DFT results

PET-MAD-S 1.6 (machine-learned potential) run on WPtGe2 (tungsten platinum germanide) (space group Fm-3m) finished: cell volume per atom = 15.0 A^3/atom
r2SCAN run on ZrTaB2 (zirconium tantalum boride) (space group Amm2) finished: net magnetic moment μ = 0.00 μB per atom
PBEsol with the coupling to phonons run on intermetallic Ag2Hg (space group Immm) finished: Sommerfeld constant γ = 2.51 mJ/(mol K²)
PBE run on Mg3Ni2AuH3 (space group Pmmm) finished: net magnetic moment μ = 0.00 μB per atom